Simulation summary

AgY2Sr [P4mm] by r2SCAN meta-GGA => μ_0M_s 0.16 T, spin polarisation P(EF) 33 %
NbFe2S3 [P21/m] by r²SCAN+rVV10 => μ_0M_s 0.53 T, spin polarisation P(EF) -46 %
PuNpCs2Se4 [P2/m] by r²SCAN+rVV10 => μ_0M_s 0.39 T
Cr5B2P [I4/mcm] by r2SCAN meta-GGA => μ_0M_s 0.59 T, spin polarisation P(EF) 13 %
Magnéli phase V8O15 by r²SCAN+U => μ_0M_s 0.50 T, spin polarisation P(EF) 100 %
Cu3Ni6Co2 [R-3m] by r2SCAN meta-GGA => μ_0M_s 0.71 T, spin polarisation P(EF) -58 %
UGa3I7 [Cm] by r²SCAN+U => μ_0M_s 0.048 T
Ni2FeCr [P4/mmm] by r2SCAN meta-GGA => μ_0M_s 0.027 T, spin polarisation P(EF) 84 %
Eu2BiInO7 [Imma] by r2SCAN meta-GGA => μ_0M_s 0.91 T
Ga3Pt12W [P4/mmm] by r2SCAN meta-GGA => μ_0M_s 0.009 T, spin polarisation P(EF) 5 %
IrCo5Ti6 [Immm] by r2SCAN meta-GGA => μ_0M_s 0.38 T, spin polarisation P(EF) 68 %
C14H32Gd2O28 [P-1] by r²SCAN+rVV10 => μ_0M_s 0.25 T
Rh2La8C [C2/m] by r2SCAN meta-GGA => μ_0M_s 0.020 T, spin polarisation P(EF) 32 %
Ga6Y5 [Cmmm] by r2SCAN meta-GGA => μ_0M_s 0.055 T, spin polarisation P(EF) 35 %
Cu2MgMn4P6O24 [P1] by r²SCAN+U => μ_0M_s 0.37 T
GdFr2F6 [P-62m] by r2SCAN meta-GGA => μ_0M_s 0.53 T, spin polarisation P(EF) -99 %
Zn2Ca13 [P-1] by r2SCAN meta-GGA => μ_0M_s 0.001 T, spin polarisation P(EF) 3 %
Co9EuSi2 [I41/amd] by r2SCAN meta-GGA => μ_0M_s 0.46 T, spin polarisation P(EF) -50 %
Tl2CdCa8 [C2/m] by r2SCAN meta-GGA => μ_0M_s 0.006 T, spin polarisation P(EF) 24 %
UTl2KI6 [R3] by r²SCAN+U => μ_0M_s 0.071 T
C22H20CuN4O6 [P-1] by r²SCAN+rVV10 => μ_0M_s 0.024 T
Np2LiKBr8 [P-1] by r²SCAN+rVV10 => μ_0M_s 0.23 T
ordered Hf0.5Zr0.5Cu [P4/mmm] by r2SCAN meta-GGA => μ_0M_s 0.25 T, spin polarisation P(EF) 27 %
FeMn3Te6 [R3] by r2SCAN meta-GGA => μ_0M_s 0.32 T, spin polarisation P(EF) 71 %